DFT results

Q: What does the RPA on formation and cohesion (on r2SCAN's orbitals) give for TeSe3O9 (Cc, #9)?
A: The atomisation energy per atom within the random phase approximation (RPA) is 3.13 eV/atom and the energy of formation from the elements within the RPA is -0.72 eV/atom.

Task: estimate the the RPA on formation and cohesion (on r2SCAN's orbitals) result for MgIn2SnN4 (I-42m, #121).
Answer: atomisation energy per atom within the random phase approximation (RPA) 3.84 eV/atom

Task: estimate the the RPA on formation and cohesion (on r2SCAN's orbitals) result for InSnF3 (Cm).
Answer: atomisation energy per atom within the random phase approximation (RPA) 3.64 eV/atom

Task: estimate the the RPA on formation and cohesion (on r2SCAN's orbitals) result for Pb2HfZrO6 (Cm, #8).
Answer: atomisation energy per atom within the random phase approximation (RPA) 6.02 eV/atom